LDA gives Au (Fm-3m) a mean linear thermal expansion coefficient at 300 K of 13.45 10⁻⁶/K, a mean Grüneisen parameter at 300 K of 3.196, a heat capacity at constant pressure at 300 K of 25.62 J/(mol K) and an entropy at 298.15 K of 47.05 J/(mol K). Experimentally, it has a linear thermal expansion coefficient of 14 10⁻⁶/K (fcc, 273 to 373 K), a Grüneisen parameter of 3.1 (close-packed), a heat capacity of 25.5 J/(mol K) (fcc, 293 K) and a standard entropy of 11.32 cal/(mol K) (298.16 K, calorimetry).

r²SCAN gives LaNi4Ga (P-6m2) an energy above hull of 35 meV/atom, a cohesive energy of 4.60 eV/atom, a states at Fermi level of 0.56 per eV per atom, an unenhanced Sommerfeld coefficient of 7.98 mJ/(mol K²) and a density of 8.34 g/cm³.

PBEsol+DMFT gives NbW3Co8 (P-4m2) an electronic heat capacity coefficient γ of 73.96 mJ/(mol K²).

r²SCAN gives Pd2CuAl (P4/mmm) an energy above hull of 28 meV/atom, a cohesive energy of 4.53 eV/atom, a states at Fermi level of 0.29 per eV per atom, an unenhanced Sommerfeld coefficient of 2.68 mJ/(mol K²) and a density of 9.27 g/cm³.

r²SCAN gives TiPd6Tl (P4/mmm) an energy above hull of 0.0 meV/atom, a cohesive energy of 4.40 eV/atom, a states at Fermi level of 0.31 per eV per atom, an unenhanced Sommerfeld coefficient of 5.76 mJ/(mol K²), a density of 11.8 g/cm³ and a formation energy with spin-orbit coupling of -0.481 eV/atom.

r²SCAN predicts that CrFe2Pt (I4/mmm) has an energy above hull of 41 meV/atom, a cohesive energy of 4.83 eV/atom, a states at Fermi level of 0.52 per eV per atom, an unenhanced Sommerfeld coefficient of 4.96 mJ/(mol K²), a density of 11.21 g/cm³ and a formation energy with spin-orbit coupling of -0.200 eV/atom.

r²SCAN predicts that MgZnGa14 (Cmmm) has an energy above hull of 126 meV/atom, a cohesive energy of 2.59 eV/atom, a states at Fermi level of 0.36 per eV per atom, an unenhanced Sommerfeld coefficient of 13.4 mJ/(mol K²) and a density of 6.27 g/cm³.

r²SCAN predicts that Sr2Cu3AgSn4 (P-4m2) has an energy above hull of 28 meV/atom, a cohesive energy of 3.47 eV/atom, a states at Fermi level of 0.38 per eV per atom, an unenhanced Sommerfeld coefficient of 8.9 mJ/(mol K²), a density of 6.89 g/cm³ and a formation energy with spin-orbit coupling of -0.348 eV/atom.

r²SCAN gives Cu3Sn with Au on 9 of 30 Cu sites and Bi on 3 of 10 Sn sites (remark: it fails the test of stability) a volume change on forming from the elements of -7.01 %, a heat of formation of 0.0253 eV/atom and an energy above competing phases of 0.102 eV/atom.

r²SCAN gives Ti6Au2ON (Fm-3m) an energy above hull of 0.0 meV/atom, a cohesive energy of 5.55 eV/atom, a states at Fermi level of 0.42 per eV per atom, an unenhanced Sommerfeld coefficient of 9.9 mJ/(mol K²), a density of 8.47 g/cm³ and a formation energy with spin-orbit coupling of -1.311 eV/atom.

PBEsol+DMFT gives Ru2CuAl3 (P3m1) an electronic heat capacity coefficient γ of 9.114 mJ/(mol K²).

r²SCAN gives Y5Mg4Ga (P4/mmm) an energy above hull of 24 meV/atom, a cohesive energy of 3.25 eV/atom, a states at Fermi level of 0.72 per eV per atom, an unenhanced Sommerfeld coefficient of 17.0 mJ/(mol K²) and a density of 3.82 g/cm³.